Ge1 Hg1 O1 Sn1 (R3m, #160); PBE; unit cell volume (hexagonal axes, 12 atoms): 302.0 Å³
As1 Ga4 N2 P1 (Cm, #8); r2SCAN; unit cell volume (Z = 2): 258.1 Å³
Ga1 Mn5 Pt6 (Immm, #71); r2SCAN; unit cell volume: 353.5 Å³; number of atoms in the cell: 24
Al6 Co1 Pt5 (Cmmm, #65); r2SCAN (remark: doubtful: it relaxed to a cell whose proportions differ from the given one's by over 8%); unit cell volume: 337.2 Å³; number of formula units Z: 2
As3 Ga2 In1 (C2/m, #12); PBEsol; unit cell volume (Z = 4): 593.7 Å³
IrRhPt4Al8 (P2/m); r²SCAN+SOC; unit cell volume (Z = 1): 211.1 Å³
Ag1 Au4 In1 (Cmmm, #65); PET-OMat-S (machine-learned potential); unit cell volume: 225.3 Å³; number of atoms in the cell: 12; volume per atom: 18.78 Å³
Cu3 Ga1 Sr4 (P-6m2, #187); PBEsol; unit cell volume: 247.0 Å³; number of formula units Z: 1